Calculated properties

| compound | space group | method | result |
|---|---|---|---|
| A15 Ta3Au | Pm-3n | GGA-PBEsol | unit-cell volume 138.4 Å³; number of formula units Z 2; volume per atom 17.30 Å³ |
| alpha-tungsten carbide | - | rev-vdW-DF2 | volume of the conventional unit cell 20.78 Å³; number of atoms in the cell 2 |
| Fe2CoPt3 | P2/m | optPBE-vdW | cell volume 84.12 Å³; number of formula units Z 1 |
| Sr2CaCu6(BO3)6 | #5 | r2SCAN+U | cell volume 1583 Å³; number of atoms in the cell 132 |
| MoWSe2Te2 | P3m1 | rVV10 | cell volume V 143.4 Å³; number of atoms in the cell 6; volume per atom 23.91 Å³ |
| Tl3NbSe4 | #217 | GGA-PBE | unit-cell volume (16 atoms) 516.9 Å³ |
| Zn2InAl2 | #139 | r2SCAN+SOC | unit cell volume 183.0 Å³; number of formula units Z 2; volume per atom 18.30 Å³ |
| rubidium indium molybdate | #164 | GGA-PBEsol | unit-cell volume 223.7 Å³; number of formula units Z 1 |
| rock-salt indium arsenide | - | DFT-LDA | conventional cell volume (Z = 4) 174.9 Å³ |
| Ca2ZnTe3 | P-3m1 | SCAN+rVV10 | volume of the unit cell (Z = 1) 175.0 Å³ |
| PtNiAl3 | #156 | r2SCAN meta-GGA | volume of the conventional unit cell 73.93 Å³; number of formula units Z 1; volume per atom 14.79 Å³ |
| Cs2ZnCdAs2 | P-4m2 | r2SCAN meta-GGA | unit-cell volume 182.7 Å³; number of formula units Z 1; volume per atom 30.46 Å³ |
| CuAlF6 | R-3 | r2SCAN meta-GGA | unit cell volume (hexagonal axes) 254.9 Å³; number of atoms in the cell 24 |
| AgBTe2 | #122 | r2SCAN meta-GGA | volume of the conventional unit cell 388.5 Å³; number of atoms in the cell 16 |
| LaMg3Sb3 | #160 | r2SCAN+rVV10 | unit cell volume (hexagonal axes) 644.7 Å³; number of formula units Z 3; volume per atom 30.70 Å³ |
| KCuIn | #216 | GGA-PBE | cell volume V (12 atoms) 362.7 Å³ |
| CdInPuBr6 | #163 | r2SCAN+U | conventional cell volume 659.7 Å³; number of atoms in the cell 18; volume per atom 36.65 Å³ |
| Li4PtHgGe2 | #115 | r2SCAN meta-GGA | conventional cell volume (8 atoms) 119.8 Å³; volume per atom 14.97 Å³ |
| Zn3Al2O6 | #160 | MACE-MPA-0 (machine-learned potential) | volume of the conventional unit cell (hexagonal axes, Z = 3) 359.6 Å³ |
| B1 magnesium telluride | - | PBE+D3(BJ) | conventional cell volume (Z = 4) 203.0 Å³; volume per atom 25.37 Å³ |
| RaBaCuScO3Te | #99 | r2SCAN+rVV10 | unit cell volume (8 atoms) 180.5 Å³ |
| V | Pm-3n | GGA-PBEsol | cell volume V 105.7 Å³; number of atoms in the cell 8 |
| Ca2ZnAl6 | #12 | GGA-PBEsol | unit cell volume (18 atoms) 354.1 Å³ |
| In6P5As | Cm | GFN1-xTB (tight binding) | unit cell volume 643.5 Å³; number of atoms in the cell 24 |
| Sc4P3 | #139 | r2SCAN meta-GGA | cell volume (14 atoms) 288.4 Å³ |
| Ca2I3Br | #12 | GGA-PBEsol | conventional cell volume 912.1 Å³; number of formula units Z 4 |
| ordered In0.2Ga0.8Sb | #8 | DFT-LDA | conventional cell volume (20 atoms) 580.8 Å³ |
| barium metaniobate | #227 | r2SCAN meta-GGA | conventional cell volume (72 atoms) 1102 Å³; volume per atom 15.31 Å³ |
| ScWTcOs | #216 | r2SCAN meta-GGA | unit-cell volume (16 atoms) 248.8 Å³; volume per atom 15.55 Å³ |
| BaCaTc2O6 | Cmcm | r2SCAN meta-GGA | unit cell volume 499.2 Å³; number of formula units Z 4 |
| B2 RhBe | - | GGA-PBE | unit-cell volume (Z = 1) 21.48 Å³ |
| MgIr2Ge | #225 | PET-OMat-S (machine-learned potential) | volume of the unit cell (Z = 4) 232.1 Å³ |